[DFT-r2SCAN] orthorhombic IrPS (space group Pca21, no. 29): energy difference ΔE (non-polar reference minus polar structure) = 571 meV per atom
[DFT-r2SCAN] monoclinic Zn(N3)2 (space group C2, no. 5): C44 = 6.4 GPa, C55 = 3.7 GPa, C66 = 14.2 GPa, C15 = -4.1 GPa, C25 = 2.4 GPa, C35 = 4.4 GPa
[DFT-r2SCAN] Ti4AlN2 (space group Cmcm): V_zz at the Al nucleus = 1.48 ×10²¹ V/m², Al-site field-gradient asymmetry parameter = 0.00, magnitude of e²qQ/h at the Al site = 5.25 MHz, highest-frequency Al NQR line = 1.58 MHz, V_zz at the N nucleus = -0.77 ×10²¹ V/m², N-site field-gradient asymmetry parameter = 0.41
[DFT-r2SCAN] monoclinic Ca8PtZn2 (space group C2/m, no. 12): plasma frequency = 2.67 eV, Fermi velocity v_F (rms) = 2.85 ×10⁵ m/s, ρλ = 21.8 ×10⁻¹⁶ Ω m², smallest intraband plasma frequency = 2.52 eV, max. plasma freq. = 2.83 eV, resistivity × MFP along the best axis = 18.9 ×10⁻¹⁶ Ω m²
[r2SCAN with HSE06 band edges] GaP(110)–Ag interface (remark: this method failed a lab check: a barrier's change between two contacts on one III–V crystal; this method failed a lab check: a barrier's change between two nitrides or other such compounds on Si or Ge): Schottky barrier Φ_n = 1.40 eV, Schottky barrier Φ_p = 0.834 eV; vs expt.: Ag on GaP: Schottky barrier for electrons 1.2 eV (300 K, n-type; average where reported values spread)
[mTASK] tetragonal Mg2CdHgSe4 (space group I-42m, no. 121): direction-averaged hole mass m_h (harmonic mean) = 0.479 m_0
[DFT-HSE06] Sc2AsN (space group P4/mmm): frequency of the lowest Γ-point optical mode (negative values denote imaginary frequencies) = -236.9 cm^-1
[DFT-r2SCAN] rhombohedral LaMg2AgAu4 (space group R-3m, no. 166): PDOS(E_F) of lanthanum 5d orbitals per eV per atom of La = 0.85, PDOS(E_F) of lanthanum 4f orbitals per eV per atom of La = 0.092, PDOS(E_F) of silver 4d orbitals per eV per atom of Ag = 0.033, PDOS(E_F) of gold 5d orbitals per eV per atom of Au = 0.052
[r2SCAN+rVV10 shifted to the HSE06 gap] triclinic C3H11NO7P2Zn (space group P-1, no. 2): RI at 589 nm (36° from the c axis) = 1.59, 589 nm refractive index along an indicatrix axis inclined at 49° to a = 1.61, n(589 nm) at 42° from the b axis = 1.62
[HSE12s] Ga5PAs2Sb2 (space group Imm2): calculated VBM–CBM gap = 0.89 eV
[DFT-r2SCAN] rhombohedral Zn4TlP3 (space group R-3m, no. 166): DOS at E_F = 0.066 per eV per atom
[MACE-MPA-0 (machine-learned potential)] cubic TiCo7 (space group Fm-3m, no. 225): frequency of the lowest Γ-point optical mode (negative values denote imaginary frequencies) = 82.74 cm^-1
[DFT-r2SCAN] Ti2FeNiBi2 (space group I-42d): m_e* = 1.60 m_0
[r2SCAN with HSE06 band edges] wurtzite BP (space group P63mc, no. 186), silicon replacing boron (Si(B)), in the growth that favours it most: formation energy at the VBM for charge state +1 = 0.80 eV, formation energy at the VBM for charge state 0 = 2.45 eV
[r2SCAN+rVV10] C26H30Cl2F2N4O2Pd (space group P-1): ⟨V_Bader⟩(F) = 16.0 Å3
[r2SCAN+rVV10] P-3m1 La2O2Se(0001) on I4/m Ga2Te5(100): interfacial work of separation = 0.27 J m-2, shortest distance across the interface = 3.33 angstrom, interface dipole potential step ΔV = -0.07 eV
[r2SCAN+rVV10] orthorhombic Ba3BPS7 (space group Pnma, no. 62): energy above hull (E_hull) = 0.0 meV per atom, cohesive energy (E_coh) = 4.77 eV atom⁻¹, mass per unit volume = 3.67 g/cm^3
[DFT-r2SCAN] hexagonal Nb36Ga17SiC18 (space group P-6m2, no. 187): bulk elastic modulus = 189 GPa
[r2SCAN+rVV10] rocksalt GdTe (111), terminated by half a layer of Gd, with Te beneath: azimuthally averaged tensile surface stress = 0.4 N/m
[r2SCAN with HSE06 band edges] grossite CaAl4O7, native aluminum interstitial (Al(i)) (remark: further charges may be stable): ZPL position for hole capture by a center of charge +1 = 3.95 eV, Franck–Condon shift for hole capture at charge +1 = 1.91 eV, mean energy of the phonons coupled to hole capture by a centre of charge +1 = 52 meV, lower-bound Huang-Rhys factor for capture of a hole by the defect with charge +1 = 36.4, classical hole capture barrier from the configuration coordinate diagram (initial charge +1) = 0.55 eV, emission peak energy for radiative hole capture in charge state +1 = 2.05 eV
[DFT-r2SCAN] rhombohedral Au4GeP10 (space group R3m, no. 160): mean imaginary dielectric constant ε₂ due to interband transitions at wavelengths of 800 to 2500 nm = 7.1
[DFT-r2SCAN] rutile-type IrO2: E_coh = 5.19 eV atom⁻¹; vs expt.: cohesive energy 4.6736 eV per atom (tetragonal, 0 K)
[rVV10] triclinic C12H12Cl4AuN2 (space group P-1, no. 2), at 1.5 GPa: electronic density of states near the Fermi level (within about 0.4 eV) = 0.099 states/eV per atom
[DFT-r2SCAN] ZnInGaSn (space group F-43m): reflectance at a wavelength of 450 nm = 93 %, reflectance at a wavelength of 550 nm = 92 %, reflectance at a wavelength of 633 nm = 93 %, reflectance at a wavelength of 650 nm = 93 %